First-principles data

- Ti6C5F [C2/m]: r2SCAN meta-GGA cell volume 249.6 Å³, number of formula units Z 2
- intermetallic Ti$_3$Co$_8$Al [Pmmm, #47]: r2SCAN meta-GGA (remark: doubtful: it relaxed to a cell whose proportions differ from the given one's by over 8%) unit-cell volume 142.1 Å³, number of atoms in the cell 12, volume per atom 11.84 Å³
- intermetallic Ru$_2$CoAl$_4$ [P4/mmm, #123]: DFT (PBEsol) unit cell volume (7 atoms) 97.87 Å³
- BiSbSeTe2 [R3m]: PET-MAD-S 1.6+D3(BJ) (machine-learned potential) conventional cell volume (hexagonal axes, Z = 3) 476.1 Å³
- Li3NiO3 [P312]: r2SCAN meta-GGA unit-cell volume 118.7 Å³, number of atoms in the cell 14, volume per atom 8.480 Å³
- LaAgC$_2$O$_6$ [Pmc2$_1$, #26]: HSE06 hybrid DFT volume of the unit cell (Z = 2) 271.0 Å³
- MgV$_3$O$_8$ (magnesium vanadium oxide) [Cm, #8]: r²SCAN+U unit cell volume 274.3 Å³, number of formula units Z 2
- Hg$_2$CdSe$_2$Te [Imm2, #44]: HSE06 hybrid DFT conventional cell volume 374.8 Å³, number of formula units Z 2
- CaTiSiO5 [C2/c]: revTPSS unit-cell volume 371.8 Å³, number of formula units Z 4
- intermetallic Ba$_3$CaZn$_4$Sn$_4$ [C2/m, #12]: DFT (PBEsol) cell volume V (24 atoms) 693.8 Å³
- BP$_3$N$_6$ [P6$_3$/m, #176]: r2SCAN meta-GGA unit cell volume (Z = 2) 217.0 Å³
- Si2N2IBr [Pc]: r²SCAN+rVV10 conventional cell volume 241.2 Å³, number of formula units Z 2, volume per atom 20.10 Å³
- intermetallic Fe$_2$InSn$_3$ [Fmm2, #42]: DFT (PBE) unit-cell volume (Z = 4) 461.5 Å³
- Y3InGa2N6 [P3m1]: PET-OMAD-S (machine-learned potential) unit cell volume (Z = 1) 183.6 Å³
- Bi$_2$CuIrO$_8$ (bismuth copper iridium oxide) [Cmmm, #65]: r²SCAN+U unit cell volume 297.4 Å³, number of formula units Z 2
- orthorhombic RuTe$_2$: PET-OMat-S (machine-learned potential) cell volume 140.5 Å³, number of atoms in the cell 6
- ZrRuO$_4$ (zirconium ruthenium oxide) [Pca2$_1$, #29]: r2SCAN meta-GGA cell volume V 795.6 Å³, number of atoms in the cell 72, volume per atom 11.05 Å³
- Zn3InAlTe6 [R3]: PET-OMat-S (machine-learned potential) conventional cell volume (hexagonal axes, Z = 3) 1063 Å³
- CaSnO$_2$ (calcium tin oxide) [P4mm, #99]: DFT-LDA unit cell volume (Z = 1) 65.82 Å³, volume per atom 16.45 Å³
- Sr2HfIrO6 [C2/m]: DFT (PBEsol) cell volume V 255.2 Å³, number of formula units Z 2, volume per atom 12.76 Å³
- intermetallic Hf$_4$W [I4/m, #87]: HSE12s cell volume V (10 atoms) 215.3 Å³
- Ti$_5$CoSb$_2$ (titanium cobalt antimonide) [I4/mcm, #140]: DFT (PBE) unit cell volume 556.8 Å³, number of formula units Z 4, volume per atom 17.40 Å³
- In4GaP4Sb [Imm2]: r2SCAN meta-GGA unit-cell volume 525.3 Å³, number of atoms in the cell 20, volume per atom 26.27 Å³
- Ca2TeF2 [P-3m1]: r2SCAN meta-GGA conventional cell volume 104.4 Å³, number of formula units Z 1, volume per atom 20.87 Å³
- Ag$_2$CdI$_4$ (silver cadmium iodide) [I-42m, #121]: r²SCAN+rVV10 volume of the conventional unit cell (14 atoms) 512.8 Å³
- NaSrTc2O6 [I-42m]: r2SCAN meta-GGA unit cell volume (20 atoms) 235.2 Å³
- SnSi$_3$O$_8$ [Cmmm, #65]: PET-OMat-S (machine-learned potential) cell volume V 218.5 Å³, number of atoms in the cell 24
- Ga$_{15}$HfSe$_{40}$ (gallium hafnium selenide) [P1, #1]: r²SCAN+rVV10 conventional cell volume 1426 Å³, number of formula units Z 1
- TlPdF3 [Pm-3m]: TM unit cell volume (Z = 1) 77.45 Å³, volume per atom 15.49 Å³
- fcc Ru: DFT (PBE) conventional cell volume (4 atoms) 55.59 Å³
- intermetallic Ni$_2$CuIn [F-43m, #216]: MACE-MPA-0 (machine-learned potential) unit cell volume (Z = 4) 216.0 Å³
- Sc$_2$Ru$_6$B (scandium ruthenium boride) [Fm-3m, #225]: DFT (PBEsol) unit-cell volume (36 atoms) 500.9 Å³, volume per atom 13.92 Å³